compound, space group, method, result
C23H16, #2, r²SCAN+rVV10, distance to the next valence band 0.01 eV
Bi1 O6 Pb1 Pt1, #149, SG4, lowest optical phonon at the zone centre (negative if imaginary) 66.32 cm⁻¹